DFT results

When Pm₄O₅Se in P3̄m1, no. 164 (start: r²SCAN) is calculated with G₀W₀@r²SCAN (remark: 4f levels left out), the lowest direct E_g^QP (G0W0 from r2SCAN) is 4.32 eV and the ΔE_g (direct minus fundamental, G0W0 from r²SCAN) is 0.24 eV.